Computed values

DFT-PBEsol run on Ba₃CaHf₂O₈ [P3̄m1] finished: unit-cell volume = 247.8 Å³, number of atoms in the cell = 14, volume per atom = 17.70 Å³